Computed values

K2TaSbO6 in #123 / r²SCAN / conventional cell volume (10 atoms): 126.0 Å³
BaSn2O3 in C2/c / SevenNet-l3i5 (machine-learned potential) / conventional cell volume (24 atoms): 535.3 Å³ / volume per atom: 22.30 Å³
SrRhZn11 in #12 / r²SCAN / volume of the conventional unit cell: 412.4 Å³ / number of formula units Z: 2 / volume per atom: 15.86 Å³
CdZnSe2 in #122 / HSE / unit cell volume: 414.3 Å³ / number of formula units Z: 4
BaCu3 in #59 / r²SCAN / cell volume V: 170.2 Å³ / number of atoms in the cell: 8
TaAu in #129 / r²SCAN / unit cell volume (Z = 2): 70.09 Å³
Rb2UF6 in #189 / HSE / conventional cell volume (9 atoms): 153.7 Å³
TaGe in #194 / GGA-PBEsol / unit cell volume: 85.86 Å³ / number of formula units Z: 2
KLaTeSe in #160 / r²SCAN+rVV10 / conventional cell volume (hexagonal axes): 419.4 Å³ / number of atoms in the cell: 12
Ag3AsSe4 in #215 / TPSS / conventional cell volume: 214.5 Å³ / number of formula units Z: 1
LaNi2Si2 in #139 / PET-OMAD-S (machine-learned potential) / unit cell volume: 158.4 Å³ / number of formula units Z: 2
MnGe4Se2Te3 in #107 / PET-OMat-S (machine-learned potential) / unit cell volume: 507.9 Å³ / number of atoms in the cell: 20 / volume per atom: 25.39 Å³